Simulation summary

Ba4PuS6 (R-3c, no. 167)
functional: HSE
calculated smallest direct band-gap energy Eg,dir: 2.26 eV

Y3Rh3Ga8 (Immm, no. 71)
functional: r²SCAN
superconducting gap parameter Δ: 0.28 meV
relative spread of SC gap values: 37 %
London magnetic penetration depth: 79 nm
coherence length: 170 nm
electronic heat capacity coefficient renormalised by electron-phonon coupling: 28 mJ/(K² mol of formula units)
DOS at EF summed over both spin channels: 0.54 per eV per atom

ordered Cd0.2Zn0.8S0.4Se0.6 (Imm2, no. 44), -3% (100) biaxial strain
functional: HSE
first-shell Se bond distance (max.): 2.597 angstrom
out-of-plane strain ε⊥ for the (100) orientation: 2.558 %

V2In (I4/mmm, no. 139), -2% (001) biaxial strain
functional: GGA-PBEsol
lowest optical phonon frequency at Γ (imaginary shown as negative): 165.2 cm^-1